Computed values

r2SCAN predicts that Mg4RhPt3 (I4/mmm, No. 139) has a volume of the conventional unit cell (16 atoms) of 242.4 Å³ and a volume per atom of 15.15 Å³.
PET-OMat-S (machine-learned potential) gives ordered Al0.25Ga0.75N (Pc, No. 7) a volume of the conventional unit cell of 183.4 Å³, a number of atoms in the cell of 16 and a volume per atom of 11.46 Å³.
r2SCAN gives CsAgSn2 (Fd-3m, No. 227) a volume of the conventional unit cell of 2328 Å³ and a number of atoms in the cell of 64.
r2SCAN predicts that BaNiO2 (Cmcm, No. 63) has a volume of the conventional unit cell of 251.0 Å³ and a number of atoms in the cell of 16.